{"formula": "scandium aluminum carbide ScAl3C3", "sg": "No. 194", "xc": "DFT (PBE)", "cell volume [Å³]": 164.2, "number of formula units Z": 2}
{"formula": "Li2MnVO4F", "sg": "Pnma", "xc": "r2SCAN+U", "cell volume (72 atoms) [Å³]": 821.5}
{"formula": "cesium rubidium nickel carbide CsRbNiC2", "sg": "No. 187", "xc": "HSE06 hybrid DFT", "cell volume [Å³]": 130.0, "number of formula units Z": 1}
{"formula": "B19 MoIr", "sg": "No. 51", "xc": "MACE-MPA-0 (machine-learned potential)", "cell volume [Å³]": 59.52, "number of formula units Z": 2, "volume per atom [Å³]": 14.88}
{"formula": "K3B2TaNb2O12", "sg": "No. 38", "xc": "r2SCAN meta-GGA", "cell volume [Å³]": 526.2, "number of atoms in the cell": 40}
{"formula": "Al5N2PAs2", "sg": "No. 8", "xc": "DFT (PBEsol)", "cell volume (20 atoms) [Å³]": 326.2}
{"formula": "Nb-W-Au-Hg compound Nb4W2AuHg", "sg": "No. 51", "xc": "r2SCAN meta-GGA", "cell volume (Z = 2) [Å³]": 281.8}
{"formula": "zinc-blende BP", "sg": "F-43m", "xc": "PET-MAD-S 1.6 (machine-learned potential)", "cell volume (Z = 4) [Å³]": 93.58}
{"formula": "KSr3Br7", "sg": "Cmcm", "xc": "r2SCAN+rVV10", "cell volume (44 atoms) [Å³]": 1591}
{"formula": "BaZn2SnSb", "sg": "P4/nmm", "xc": "r2SCAN meta-GGA", "cell volume (Z = 2) [Å³]": 261.1}
{"formula": "Ag2InBS4", "sg": "No. 82", "xc": "r2SCAN+rVV10", "cell volume (Z = 2) [Å³]": 319.0, "volume per atom [Å³]": 19.94}
{"formula": "α-YSF", "sg": "P4/nmm", "xc": "vdW-DF-cx", "cell volume [Å³]": 95.25, "number of formula units Z": 2, "volume per atom [Å³]": 15.88}
{"formula": "niobium gallium carbide Nb2GaC", "sg": "No. 160", "xc": "PET-OMAD-S (machine-learned potential)", "cell volume (hexagonal axes) [Å³]": 169.8, "number of formula units Z": 3}
{"formula": "rock-salt VH", "sg": "Fm-3m", "xc": "DFT (PBE)", "cell volume (8 atoms) [Å³]": 61.38, "volume per atom [Å³]": 7.672}
{"formula": "Cs-Na-Mg-Pb compound CsNaMgPb", "sg": "No. 40", "xc": "DFT (PBEsol)", "cell volume [Å³]": 635.8, "number of formula units Z": 4}
{"formula": "lithium germanide Li3Ge", "sg": "No. 225", "xc": "DFT (PBEsol)", "remark": "doubtful", "cell volume (Z = 4) [Å³]": 238.7, "volume per atom [Å³]": 14.92}